When orthorhombic AlCaMg₁₄ (space group #38) is calculated with r²SCAN, the ratio of absorption cross-section to particle volume for a small sphere suspended in water at wavelengths of 400 to 700 nm is 7.2 μm²/μm³ and the ratio of absorption cross-section to particle volume for a small sphere suspended in water at wavelengths of 700 to 1350 nm is 1.3 μm²/μm³. When cubic CeMg₃ (space group #225) is calculated with r²SCAN, the ratio of absorption cross-section to particle volume for a small sphere suspended in water at wavelengths of 400 to 700 nm is 20 μm²/μm³ and the ratio of absorption cross-section to particle volume for a small sphere suspended in water at wavelengths of 700 to 1350 nm is 5.1 μm²/μm³. When trigonal Ag₂AuLa₆ (space group #164) is calculated with r²SCAN, the ratio of absorption cross-section to particle volume for a small sphere suspended in water at wavelengths of 400 to 700 nm is 22 μm²/μm³ and the ratio of absorption cross-section to particle volume for a small sphere suspended in water at wavelengths of 700 to 1350 nm is 4.7 μm²/μm³. When Sc2Ru4Al3 (space group P-3m1) is calculated with r²SCAN, the ratio of absorption cross-section to particle volume for a small sphere suspended in water at wavelengths of 400 to 700 nm is 13 μm²/μm³ and the ratio of absorption cross-section to particle volume for a small sphere suspended in water at wavelengths of 700 to 1350 nm is 3.5 μm²/μm³. We ran r²SCAN on orthorhombic AlAuCaZn₂ (space group #44) and found that its ratio of absorption cross-section to particle volume for a small sphere suspended in water at wavelengths of 400 to 700 nm is 23 μm²/μm³ and its ratio of absorption cross-section to particle volume for a small sphere suspended in water at wavelengths of 700 to 1350 nm is 4.2 μm²/μm³. When orthorhombic Ag₅AuIn₂ (space group #55) is calculated with r²SCAN, the ratio of absorption cross-section to particle volume for a small sphere suspended in water at wavelengths of 400 to 700 nm is 19 μm²/μm³ and the ratio of absorption cross-section to particle volume for a small sphere suspended in water at wavelengths of 700 to 1350 nm is 1.9 μm²/μm³. We ran r2SCAN+rVV10 on tetragonal Ag₂BaGaTe₄ (space group #121) and found that its ratio of absorption cross-section to particle volume for a small sphere suspended in water at wavelengths of 400 to 700 nm is 7.4 μm²/μm³ and its ratio of absorption cross-section to particle volume for a small sphere suspended in water at wavelengths of 700 to 1350 nm is 4.8 μm²/μm³. We ran r²SCAN on monoclinic C₂Fr₂KO₆ (space group #12) and found that its ratio of absorption cross-section to particle volume for a small sphere suspended in water at wavelengths of 400 to 700 nm is 1.9 μm²/μm³ and its ratio of absorption cross-section to particle volume for a small sphere suspended in water at wavelengths of 700 to 1350 nm is 3.4 μm²/μm³.